Simulation summary

Hf3V4O16 [P-1], without spin polarization; r²SCAN+U; incompressibility 108 GPa
Mg4AuSn [R-3m]; DFT (r2SCAN); incompressibility 51 GPa
CdHgZn2Se4 [P-42m]; DFT-PBEsol; incompressibility 58 GPa
Sr2Mg3Cu2 [C2/m]; DFT (r2SCAN); incompressibility 35 GPa
CsTlFe2O4 [P1]; r²SCAN+rVV10; incompressibility 35 GPa
CdPb4Se5 [I4/mmm], on the lattice of CdSn4Se5; DFT (r2SCAN); incompressibility 66 GPa
Na2W2O7 [Cmc21]; DFT (r2SCAN); incompressibility 88 GPa
CdAl4P4Se [R3m]; DFT (r2SCAN); incompressibility 82 GPa
Ti2Nb3Pd [P-1]; DFT (r2SCAN); incompressibility 151 GPa
Ba2SrTeS2 [Cm]; DFT-PBEsol; incompressibility 41 GPa
Be3Mn4Si3O12S [P-43n]; DFT-PBEsol (remark: not the ground state); incompressibility 123 GPa; vs experimental value: bulk modulus = 111 GPa (helvite, single crystal, single-crystal compression)
Nd4Sb3 [I-43d]; r²SCAN+rVV10; incompressibility 67 GPa